Simulation summary

TlSc(SO4)2 [P-3m1]; r²SCAN with spin-orbit coupling; VB-edge spin splitting Δ$_{v}$ from r2SCAN: 0.000 meV; valence-band-edge Rashba constant calculated with r²SCAN: 0.00 eV Å; r2SCAN spin splitting at the conduction band minimum: 0.000 meV; Rashba coupling strength α$_{R}$ at the bottom of the conduction band in r2SCAN: 0.00 eV Å; valley splitting energy at the top of the valence band with the r2SCAN meta-GGA: 0.000 meV